Computed values

monoclinic Mn2 S4 Tl1 (#10); r2SCAN; volume: 22.7 Å³ per atom
Ca3RhO6 (R-3), at 300 K; r2SCAN; frequency below which heat is carried in 100 nm grains (50%): 79 cm-1; frequency below which heat is carried in 100 nm grains (90%): 198 cm-1
monoclinic Ir2 Ru1 Te6 (#12); r2SCAN; interband ε2 (3 eV): 21; interband ε2 (5 eV): 8.4
orthorhombic Au7 Ba1 Pd5 (#44); r2SCAN; field gradient Vzz (Ba): 1.49 ×10²¹ V/m²; quadrupole coupling size (Ba): 8.50 MHz; highest NQR line (Ba): 4.28 MHz